Computed values

SnPb3S4 (P4/mmm, tetragonal) / rSCAN / cell volume V 209.2 Å³ / number of atoms in the cell 8
MoWO6 (R3m, rhombohedral) / mBEEF / cell volume V (hexagonal axes, 24 atoms) 340.2 Å³ / volume per atom 14.17 Å³